Calculated properties

Q: What does WC give for TaNbAs4 (tantalum niobium arsenide) (Cm)?
A: The cell volume V is 213.6 Å³ and the number of atoms in the cell is 12.

Q: What does r²SCAN give for LiGe2P3 (Cm)?
A: The cell volume V (Z = 4) is 483.7 Å³.

Q: What does HSEsol give for NaAg2Cl3 (sodium silver chloride) (I4/mmm)?
A: The cell volume V is 250.2 Å³ and the number of formula units Z is 2.

Q: What does PET-OMat-S (machine-learned potential) give for Y4HfC3N2 (Cm)?
A: The cell volume V (20 atoms) is 297.8 Å³.

Task: estimate the r²SCAN result for Rb3NbO4 (rubidium niobium oxide) (Imm2).
Answer: cell volume V 379.6 Å³, number of atoms in the cell 16 and volume per atom 23.73 Å³

Task: estimate the PBE+SOC result for rock-salt NaBr (Fm-3m).
Answer: cell volume V (8 atoms) 221.0 Å³

Task: estimate the r²SCAN+rVV10 result for durangite (NaAl(AsO4)F).
Answer: cell volume V (32 atoms) 349.4 Å³

Task: estimate the HSE06 result for Mg2NiO4 (magnesium nickel oxide) (Cmmm).
Answer: cell volume V (14 atoms) 139.3 Å³ and volume per atom 9.953 Å³

Q: What does PET-OMat-S+D3(BJ) (machine-learned potential) give for In3Al2As3P2 (R3m)?
A: The cell volume V (hexagonal axes) is 749.0 Å³ and the number of formula units Z is 3.

Q: What does PBEsol give for BeSe (P63/mmc)?
A: The cell volume V is 57.91 Å³, the number of atoms in the cell is 4 and the volume per atom is 14.48 Å³.

Task: estimate the PET-OMAD-S (machine-learned potential) result for Mg2La (Fd-3m).
Answer: cell volume V 655.5 Å³ and number of formula units Z 8

Task: estimate the PET-OMat-S (machine-learned potential) result for TiNbAlC (titanium niobium aluminum carbide) (P-3m1).
Answer: cell volume V (8 atoms) 115.4 Å³